Simulation summary

| Crystal | Symmetry | Case | Theory | Result |
|---|---|---|---|---|
| La4Mg | I4/m | - | r²SCAN | permittivity at 633 nm (ε1) -18; permittivity at 633 nm (ε2) 21 |
| V2MoO5 (vanadium molybdenum oxide) | No. 15 | - | HSE | volume 10.8 Å³/atom |
| m-hafnium oxide | - | argon in an interstitial position (Ar_i) | r²SCAN with HSE06 band edges | unpaired electrons (charge +2) 0.00; unpaired electrons (charge 0) 0.00; unpaired electrons (charge -1) 1 |
| CrN | P63/mmc | - | r²SCAN | elastic constant (C11) 474 GPa; elastic constant (C12) 115 GPa; elastic constant (C13) 112 GPa; elastic constant (C33) 704 GPa; elastic constant (C44) 156 GPa |